Simulation summary

Task: estimate the r2SCAN+rVV10 result for β-GaS [#194] (temperature: 600 K).
Answer: phononic part of the thermal conductivity 12 W/m·K, lattice thermal conductivity κ_pure of isotopically pure material 13 W/m·K, phonon thermal conductivity for a grain size of 100 nm 7.3 W/m·K, lattice thermal diffusivity (D_lat) 6.6 mm²/s, CV per unit volume 1.86 MJ/(m³ K) and anharmonic linewidth/frequency (heat-capacity-weighted, %) 1.2

Q: What does r2SCAN give for Ca₂Pd₃PtAs₄ [#115]?
A: The shortest Pd–As bond length is 2.43 Å, the shortest Pt–As bond length is 2.55 Å and the shortest Ca–As bond length is 3.30 Å.

Q: What does r2SCAN+rVV10 give for SnSe2 on HfNBr?
A: The interlayer binding energy is 13.0 meV/Å², the vdW gap width is 3.57 Å and the interface dipole is 0.0542 eV.

Task: estimate the HSE06 result for interstitial H in amorphous SrTiO3 (mean over sites) (remark: this method missed its lab check; a learned potential made the glass; only 1 of 6 sites gave a value).
Answer: vertical charge transition level above the VBM, charge +1 to 0 4.77 eV and Ec − E_vert(+1→0) 0.02 eV

Q: What does HSE06 give for CeNdH₂Br₄ [#187] (remark: 4f levels left out)?
A: The computed smallest direct band-gap energy Eg,dir is 4.09 eV.

Task: estimate the r2SCAN result for Er₂ReB₆ [#55].
Answer: Er 5d orbital occupancy per atom 2.1, centre of gravity of the occupied Er 5d states with respect to the Fermi energy -3.55 eV, Re 5d orbital occupancy per atom 5.7, centre of gravity of the occupied Re 5d states with respect to the Fermi energy -2.57 eV, B 2p orbital occupancy per atom 2.5 and centre of gravity of the occupied B 2p states with respect to the Fermi energy -3.95 eV

Q: What does HSE06 give for Rb₃PaU₃S₈ [#166]?
A: The computed band gap is 0.40 eV.

Task: estimate the N12 result for RhAgCu₅Al [#25].
Answer: computed band gap 0.00 eV

Task: estimate the r2SCAN result for InP3 on Ga2AsSb(001).
Answer: γ_int 0.83 J m⁻²

Q: What does r2SCAN+U shifted to the HSE06 gap give for Sr2CoHfO6 [Fm-3m]?
A: The direct contribution to the absorption coefficient at 589 nm is 0.00 per μm and the maximum theoretical PV efficiency for a 0.5-micrometer-thick absorber (direct absorption only) is 7.5 %.

Q: What does HSE06 give for V₂MoSe₆ [#187] (under uniaxial strain of +1% in the [112̄0] direction)?
A: The net spin moment is 0.22 Bohr magnetons per atom.

Task: estimate the r2SCAN result for Ba₂Bi₂Si₄O₁₃ [#15].
Answer: elastic shear modulus 35.0 GPa, Young modulus 89.4 GPa, Poisson's ratio ν 0.28, ρ 5.55 g cm⁻³, bulk modulus under hydrostatic loading 63.5 GPa and universal anisotropic index 1.4

Q: What does r2SCAN give for Mg₇Ga [#187]?
A: The mean Bader effective charge QB of Ga is -2.77 e.

Q: What does r2SCAN give for Tb₄Si₃S₁₂ [#14]?
A: The effective mass of electrons along the crystallographic b axis is 1.9 mₑ, the effective mass of conduction electrons along a direction inclined 4° to the reciprocal lattice vector a* is 3.1 mₑ and the effective mass of electrons at an angle of 4° to the crystallographic c axis is 4.4 mₑ.

Task: estimate the r2SCAN result for substitutional Pb on Ge or Si sites at the Si/Si₀.₇₅Ge₀.₂₅(001) heterointerface (sheet concentration of 1.66×10¹⁴ atoms/cm²) (remark: the alloy is an ordered stand-in).
Answer: substitutional impurity energy on the silicon site in the bulk region of Si₀.₇₅Ge₀.₂₅, referenced to the principal interface site 0.02 eV, substitutional impurity energy on the germanium site in the bulk region of Si₀.₇₅Ge₀.₂₅, referenced to the principal interface site 0.02 eV, E(Si site, 6th atomic layer of Si₀.₇₅Ge₀.₂₅) − E(main interface site) 0.01 eV, relative energy ΔE at the substitutional Ge site in the third atomic layer of Si₀.₇₅Ge₀.₂₅ (main interface site taken as zero) 0.01 eV, site energy when replacing germanium in the second atomic layer of Si₀.₇₅Ge₀.₂₅, with the main interface site taken as zero 0.01 eV and impurity energy on the Si sublattice in the first atomic plane of Si₀.₇₅Ge₀.₂₅, referenced to the principal interfacial site 0.01 eV

Task: estimate the r2SCAN+U result for KCaPuCl₆ [#163].
Answer: shortest Ca–Cl bond length 2.74 Å, shortest Pu–Cl bond length 2.74 Å and shortest K–Cl bond length 3.17 Å

Q: What does HSE06 give for Mg₃La₂Zn₃ [#160]?
A: The density of states within about 0.2 eV of the Fermi energy is 0.378 states/eV per atom.

Task: estimate the r2SCAN+rVV10 result for Ba6PdAs2N [P21/c].
Answer: net spin moment 0.10 Bohr magnetons per atom

Task: estimate the HSE06 + spin-orbit coupling result for mobile electrons in MgMoO₄·H₂O [#2].
Answer: maximum power factor divided by relaxation time at 300 K 7.3 ×10¹⁰ W/(m K² s), maximum power factor divided by relaxation time at 600 K 9.4 ×10¹⁰ W/(m K² s) and maximum power factor divided by relaxation time at 900 K 9.7 ×10¹⁰ W/(m K² s)

Task: estimate the r2SCAN on a learned potential's paths result for interstitial Na (Naᵢ) diffusion in Na₂Cu(NO₃)₄ [#14] (ion charge: 1, path: the easiest).
Answer: diffusion barrier 0.54 eV

Task: estimate the r2SCAN+rVV10 result for C6H14Cl4CoP2 [P21/c].
Answer: E_form -0.38 eV/atom

Task: estimate the HSE06 + spin-orbit coupling result for CaMgIn₄S₈ [#160].
Answer: intrinsic electrical conductivity divided by the relaxation time at 900 K 0.00085 ×10¹⁸ per Ω m s

Task: estimate the r2SCAN result for CrRu₅Ga₄ [#123].
Answer: (ρλ)_max (worst transport axis) 57.3 ×10⁻¹⁶ Ω m²

Task: estimate the LDA result for MgRh₃B [#221].
Answer: E_form -0.37 eV/atom

Q: What does r2SCAN+U give for CrSbO4 [Cmmm]?
A: The size of the Sb NMR quadrupolar coupling CQ is 144 MHz and the highest Sb NQR frequency is 38.7 MHz.

Task: estimate the r2SCAN result for Pd13B2 [P-1].
Answer: mean Bader effective charge QB of Pd -0.07 e and mean Bader effective charge QB of B 0.46 e

Q: What does r2SCAN give for Cu₂Zn₃ [#74]?
A: The shortest Cu–Zn bond length is 2.50 Å.

Task: estimate the r2SCAN+rVV10 result for PdTe [#166].
Answer: mean Bader effective charge QB of Pd -0.18 e and mean Bader effective charge QB of Te 0.18 e

Q: What does HSE06 give for the (11-20) surface of Cd2Zn2S3Se [R3m] (8.0 Å film)?
A: The E_surf is 0.36 J m⁻².

Task: estimate the HISS result for a Hf₂Zr₃N₄(101̄0) slab [#164] (slab thickness = 11.1 Å).
Answer: density of states within about 0.2 eV of the Fermi energy 0.373 states/eV per atom

Task: estimate the r2SCAN+rVV10 result for the (103) surface of MgGa2Se4 [I-4].
Answer: E_surf 0.67 J m⁻²

Task: estimate the r2SCAN + spin-orbit coupling result for BiInO₄ [#13] (remark: The undoped crystal's own electrons and holes change the coefficient by 10 μV/K or more up to 10¹⁹ per cm³ at 300 K, up to 10²⁰ at 600 K and up to 10²¹ at 900 K, and the second set's often at heavier doping and lower temperature too. Those values, of which some even have their sign reversed, hang on the gap, and on giving electrons and holes the same relaxation time. r2SCAN usually makes a gap too narrow. HSE06 gives these bands a gap of 1.16 eV).
Answer: Seebeck coefficient S of the undoped material at 300 K along the principal axis of lowest conductivity -359 uV/K, Seebeck coefficient S of the undoped material at 600 K along the principal axis of lowest conductivity -156 uV/K and Seebeck coefficient S of the undoped material at 900 K along the principal axis of lowest conductivity -111 uV/K